DFT (PBEsol) run on Cd2HgMg2S5 [#160] finished: unit cell volume (hexagonal axes) = 720.8 Å³, number of formula units Z = 3